First-principles data

## TiNi2Al3 [P4/mmm, No. 123]
DFT (r2SCAN) results
resistivity from phonons at 300 K (in the basal plane): 13.82 μΩ cm
resistivity from phonons at 300 K (along c): 16.74 μΩ cm
electron-phonon coupling constant λ: 0.270
electrons' mean free path at 300 K: 9.957 nm

## 4H-SiC [P63mc], Al on Si's site next to Be on Si's site
DFT (r2SCAN) results
binding energy (positive if they attract) (Al_Si(-1) + Be_Si(0) → Al_Si–Be_Si(-1)): 0.11 eV
binding energy (positive if they attract) (Al_Si(-1) + Be_Si(-1) → Al_Si–Be_Si(-2)): -0.39 eV
binding energy (positive if they attract) (Al_Si(-1) + Be_Si(-2) → Al_Si–Be_Si(-3)): -0.94 eV